Computed values

PBEsol, quasi-harmonic to first order, at constant pressure run on RhCd (space group Pm-3m) finished: molar heat capacity C_p at 300 K using the PBEsol functional = 50.2 J/(mol K)
PBEsol, quasi-harmonic to first order, at constant pressure, with the electrons' part, if any run on V3PN (space group Cmcm) finished: molar heat capacity C_p at 300 K using the PBEsol functional = 105.0 J/(mol K)
PBEsol, quasi-harmonic to first order, at constant pressure run on SrCrO4 (space group P6222) finished: molar heat capacity C_p at 300 K using the PBEsol functional = 112.8 J/(mol K)
PBEsol, quasi-harmonic to first order, at constant pressure run on Y5S4 (space group R-3m) finished: molar heat capacity C_p at 300 K using the PBEsol functional = 214.2 J/(mol K)
PBEsol, quasi-harmonic to first order, at constant pressure run on LaIr2Ge2 (space group P4/nmm) finished: molar heat capacity C_p at 300 K using the PBEsol functional = 122.5 J/(mol K)
PBEsol, quasi-harmonic to first order, at constant pressure, with the electrons' part, if any run on Mo3P5 (space group P-6m2) finished: molar heat capacity C_p at 300 K using the PBEsol functional = 166.4 J/(mol K)
PBEsol, quasi-harmonic to first order, at constant pressure run on LaVTcB6 (space group Imm2) finished: molar heat capacity C_p at 300 K using the PBEsol functional = 153.9 J/(mol K)
PBEsol, quasi-harmonic to first order, at constant pressure run on LuYH3 (space group Fd-3m) finished: molar heat capacity C_p at 300 K using the PBEsol functional = 64.0 J/(mol K)
PBEsol, quasi-harmonic to first order, at constant pressure, with the electrons' part, if any run on Li4PdCd3 (space group I4/mmm) finished: molar heat capacity C_p at 300 K using the PBEsol functional = 192.8 J/(mol K)
PBEsol, quasi-harmonic to first order, at constant pressure run on ε-TiH2 (space group I4/mmm) finished: molar heat capacity C_p at 300 K using the PBEsol functional = 28.8 J/(mol K) [experimental value: heat capacity 30.3 J/(mol K) (298.15 K)]
PBEsol, quasi-harmonic to first order, at constant pressure run on KBa2SbO (space group P4/mmm) finished: molar heat capacity C_p at 300 K using the PBEsol functional = 124.5 J/(mol K)
PBEsol, quasi-harmonic to first order, at constant pressure, with the electrons' part, if any run on La3Th5P8 (space group R-3m) finished: molar heat capacity C_p at 300 K using the PBEsol functional = 381 J/(mol K)
PBEsol, quasi-harmonic to first order, at constant pressure, with the electrons' part, if any run on Yb2Pd2In (space group P4/mbm) finished: molar heat capacity C_p at 300 K using the PBEsol functional = 130.0 J/(mol K)
PBEsol, quasi-harmonic to first order, at constant pressure, with the electrons' part, if any run on Sm2ThAlC (space group P42/mmc) finished: molar heat capacity C_p at 300 K using the PBEsol functional = 118.5 J/(mol K)
PBEsol, quasi-harmonic to first order, at constant pressure, with the electrons' part, if any run on Sr2La2Sb3 (space group Fdd2) finished: molar heat capacity C_p at 300 K using the PBEsol functional = 177.8 J/(mol K)
PBEsol, quasi-harmonic to first order, at constant pressure, with the electrons' part, if any run on BaSi2 (space group P63/mmc) finished: molar heat capacity C_p at 300 K using the PBEsol functional = 69.6 J/(mol K)
PBEsol, quasi-harmonic to first order, at constant pressure run on beta′-AgZn finished: molar heat capacity C_p at 300 K using the PBEsol functional = 51.4 J/(mol K)
PBEsol, quasi-harmonic to first order, at constant pressure, with the electrons' part, if any run on CaAl2ThO6 (space group Pmn21) finished: molar heat capacity C_p at 300 K using the PBEsol functional = 188 J/(mol K)
PBEsol, quasi-harmonic to first order, at constant pressure run on Li4Mg2GaAl (space group P-4m2) finished: molar heat capacity C_p at 300 K using the PBEsol functional = 186.4 J/(mol K)
PBEsol, quasi-harmonic to first order, at constant pressure, with the electrons' part, if any run on ScZr5Sn2 (space group I4/mmm) finished: molar heat capacity C_p at 300 K using the PBEsol functional = 200.8 J/(mol K)
PBEsol, quasi-harmonic to first order, at constant pressure run on ZnIn4Sb5 (space group I-4) finished: molar heat capacity C_p at 300 K using the PBEsol functional = 245 J/(mol K)
PBEsol, quasi-harmonic to first order, at constant pressure run on Li4Mg3HgAs4 (space group P-43m) finished: molar heat capacity C_p at 300 K using the PBEsol functional = 278 J/(mol K)
PBEsol, quasi-harmonic to first order, at constant pressure, with the electrons' part, if any run on NaNb3O6 (space group Immm) finished: molar heat capacity C_p at 300 K using the PBEsol functional = 197 J/(mol K)
PBEsol, quasi-harmonic to first order, at constant pressure, with the electrons' part, if any run on BaTaNbO6 (space group P3) finished: molar heat capacity C_p at 300 K using the PBEsol functional = 172.8 J/(mol K)